DFT results

compound & symmetry & functional & result \\
\hline
ZnTa$_{4}$C$_{2}$As & P$\bar{6}$m2 & DFT (r2SCAN) & number of electrons in occupied 5d states per Ta atom 4.0; occupied Ta 5d band center relative to the Fermi level -3.72 eV; number of electrons in occupied 3d states per Zn atom 9.9; occupied Zn 3d band center relative to the Fermi level -7.12 eV; number of electrons in occupied 2p states per C atom 3.3; occupied C 2p band center relative to the Fermi level -5.29 eV \\
AlNiFeSc & F$\bar{4}$3m & DFT (r2SCAN) & number of electrons in occupied 3p states per Al atom 2.7; occupied Al 3p band center relative to the Fermi level -2.89 eV \\
Ti$_{6}$GeBi$_{2}$ & P$\bar{6}$2m & DFT (r2SCAN) & number of electrons in occupied 6s states per Bi atom 1.6; occupied Bi 6s band center relative to the Fermi level -12.18 eV; number of electrons in occupied 6p states per Bi atom 3.8; occupied Bi 6p band center relative to the Fermi level -3.89 eV \\
ThCu$_{2}$Ba$_{2}$Se$_{5}$ & C2/m & r2SCAN+rVV10 & number of electrons in occupied 5p states per Ba atom 6.0; barium 5p band centre (filled states only, valence band top at zero) -13.06 eV; number of electrons in occupied 3d states per Cu atom 9.8; copper 3d band centre (filled states only, valence band top at zero) -1.96 eV; number of electrons in occupied 6d states per Th atom 2.4; number of electrons in occupied 5f states per Th atom 0.6 \\
Zn$_{3}$IrCa$_{2}$ & R$\bar{3}$m & DFT (r2SCAN) & number of electrons in occupied 5d states per Ir atom 8.6; occupied Ir 5d band center relative to the Fermi level -2.48 eV; number of electrons in occupied 3d states per Zn atom 10; occupied Zn 3d band center relative to the Fermi level -7.48 eV \\
ZrNpRb$_{2}$O$_{6}$ & Fm$\bar{3}$m & r2SCAN+U & number of electrons in occupied 4p states per Rb atom 5.9; rubidium 4p band centre (filled states only, valence band top at zero) -8.32 eV; number of electrons in occupied 6d states per Np atom 1.7; neptunium 6d band centre (filled states only, valence band top at zero) -2.75 eV; number of electrons in occupied 5f states per Np atom 3.5; neptunium 5f band centre (filled states only, valence band top at zero) -1.31 eV \\
Mn$_{4}$AgS$_{8}$ & F$\bar{4}$3m & DFT (r2SCAN) & number of electrons in occupied 4d states per Ag atom 9.6; occupied Ag 4d band center relative to the Fermi level -4.39 eV; number of electrons in occupied 3d states per Mn atom 5.2; occupied Mn 3d band center relative to the Fermi level -3.99 eV; number of electrons in occupied 3p states per S atom 4.7; occupied S 3p band center relative to the Fermi level -3.71 eV \\
ZnBi$_{6}$P$_{2}$O$_{14}$F$_{2}$ & C2/c & DFT (r2SCAN) & number of electrons in occupied 3p states per P atom 1.1; phosphorus 3p band centre (filled states only, valence band top at zero) -5.55 eV; number of electrons in occupied 2p states per O atom 5.0; oxygen 2p band centre (filled states only, valence band top at zero) -2.67 eV; number of electrons in occupied 2p states per F atom 5.6; fluorine 2p band centre (filled states only, valence band top at zero) -6.00 eV \\
RhCo$_{5}$ & Cmmm & DFT (r2SCAN) & number of electrons in occupied 3d states per Co atom 7.7; occupied Co 3d band center relative to the Fermi level -2.93 eV; number of electrons in occupied 4d states per Rh atom 8.4; occupied Rh 4d band center relative to the Fermi level -3.24 eV \\
C$_{14}$H$_{14}$N$_{2}$NiO$_{5}$S$_{2}$ & P$\bar{1}$ & r2SCAN+rVV10 & number of electrons in occupied 2p states per N atom 3.6; nitrogen 2p band centre (filled states only, valence band top at zero) -5.08 eV; number of electrons in occupied 1s states per H atom 0.6; hydrogen 1s band centre (filled states only, valence band top at zero) -6.51 eV; number of electrons in occupied 3d states per Ni atom 8.3; nickel 3d band centre (filled states only, valence band top at zero) -1.44 eV \\
Ga$_{2}$CoTeO$_{8}$ & Cmmm & r2SCAN+U & number of electrons in occupied 3d states per Co atom 6.9; cobalt 3d band centre (filled states only, valence band top at zero) -3.69 eV; number of electrons in occupied 4s states per Ga atom 0.5; gallium 4s band centre (filled states only, valence band top at zero) -6.33 eV; number of electrons in occupied 4p states per Ga atom 0.7; gallium 4p band centre (filled states only, valence band top at zero) -4.35 eV \\
ZnMn2Te4 & Fd-3m & r2SCAN+rVV10 & number of electrons in occupied 3d states per Zn atom 10; occupied Zn 3d band center relative to the Fermi level -7.43 eV; number of electrons in occupied 3d states per Mn atom 5.4; occupied Mn 3d band center relative to the Fermi level -3.56 eV; number of electrons in occupied 5s states per Te atom 1.9; occupied Te 5s band center relative to the Fermi level -11.39 eV \\
ReHo$_{3}$B$_{7}$ & Cmcm & DFT (r2SCAN) & number of electrons in occupied 5d states per Ho atom 2.1; occupied Ho 5d band center relative to the Fermi level -3.14 eV; number of electrons in occupied 5d states per Re atom 5.7; occupied Re 5d band center relative to the Fermi level -3.01 eV; number of electrons in occupied 2p states per B atom 2.5; occupied B 2p band center relative to the Fermi level -3.78 eV \\
WYBaNaO$_{6}$ & F$\bar{4}$3m & DFT (r2SCAN) & number of electrons in occupied 5p states per Ba atom 5.9; barium 5p band centre (filled states only, valence band top at zero) -10.76 eV; number of electrons in occupied 4d states per Y atom 1.3; yttrium 4d band centre (filled states only, valence band top at zero) -2.67 eV; number of electrons in occupied 5d states per W atom 3.0; tungsten 5d band centre (filled states only, valence band top at zero) -4.06 eV \\
Mn$_{6}$Ta$_{5}$Hf & Cmmm & DFT (r2SCAN) & number of electrons in occupied 5d states per Hf atom 3.2; occupied Hf 5d band center relative to the Fermi level -2.30 eV; number of electrons in occupied 5d states per Ta atom 4.0; occupied Ta 5d band center relative to the Fermi level -2.51 eV; number of electrons in occupied 3d states per Mn atom 6.0; occupied Mn 3d band center relative to the Fermi level -1.54 eV \\
Pt$_{2}$Pu & Fd$\bar{3}$m & DFT (r2SCAN) & number of electrons in occupied 6d states per Pu atom 2.3; occupied Pu 6d band center relative to the Fermi level -3.52 eV; number of electrons in occupied 5f states per Pu atom 5.4; occupied Pu 5f band center relative to the Fermi level -1.16 eV; number of electrons in occupied 5d states per Pt atom 8.9; occupied Pt 5d band center relative to the Fermi level -3.63 eV \\
Ba$_{3}$As$_{2}$O & Pbam & r2SCAN+rVV10 & number of electrons in occupied 2p states per O atom 5.3; oxygen 2p band centre (filled states only, valence band top at zero) -2.76 eV \\
Mg6NiIn2 & P-62m & DFT (r2SCAN) & number of electrons in occupied 3d states per Ni atom 9.2; occupied Ni 3d band center relative to the Fermi level -1.54 eV; number of electrons in occupied 5s states per In atom 1.6; occupied In 5s band center relative to the Fermi level -5.56 eV; number of electrons in occupied 5p states per In atom 3.3; occupied In 5p band center relative to the Fermi level -2.55 eV \\
Pt$_{2}$PdBaSi$_{2}$ & P$\bar{3}$m1 & DFT (r2SCAN) & number of electrons in occupied 3p states per Si atom 3.0; occupied Si 3p band center relative to the Fermi level -4.01 eV \\
Ag4SbS4 & Cmcm & DFT (r2SCAN) & number of electrons in occupied 4d states per Ag atom 9.8; occupied Ag 4d band center relative to the Fermi level -3.73 eV; number of electrons in occupied 5s states per Sb atom 1.7; occupied Sb 5s band center relative to the Fermi level -9.70 eV; number of electrons in occupied 5p states per Sb atom 2.4; number of electrons in occupied 3p states per S atom 4.8 \\
Pb3Si2O7 & R-3c & DFT (r2SCAN) & number of electrons in occupied 6s states per Pb atom 1.8; lead 6s band centre (filled states only, valence band top at zero) -5.87 eV; number of electrons in occupied 6p states per Pb atom 1.0; lead 6p band centre (filled states only, valence band top at zero) -3.40 eV; number of electrons in occupied 3p states per Si atom 0.9; silicon 3p band centre (filled states only, valence band top at zero) -4.87 eV \\
Mg3Au2In & Pmc21 & DFT (r2SCAN) & number of electrons in occupied 5d states per Au atom 9.8; occupied Au 5d band center relative to the Fermi level -5.23 eV; number of electrons in occupied 5s states per In atom 1.5; occupied In 5s band center relative to the Fermi level -5.63 eV; number of electrons in occupied 5p states per In atom 2.8; occupied In 5p band center relative to the Fermi level -3.40 eV \\
Sr3CaV4O12 & P2/m & r2SCAN+U & number of electrons in occupied 3d states per V atom 3.0; vanadium 3d band centre (filled states only, valence band top at zero) -3.78 eV; number of electrons in occupied 2p states per O atom 5.1; oxygen 2p band centre (filled states only, valence band top at zero) -3.66 eV \\
Ba$_{4}$SbI$_{3}$ & P2/c & r2SCAN+rVV10 & number of electrons in occupied 5p states per Ba atom 6.0; occupied Ba 5p band center relative to the Fermi level -15.03 eV; number of electrons in occupied 5s states per Sb atom 1.8; occupied Sb 5s band center relative to the Fermi level -8.94 eV; number of electrons in occupied 5p states per Sb atom 5.0; occupied Sb 5p band center relative to the Fermi level -2.16 eV \\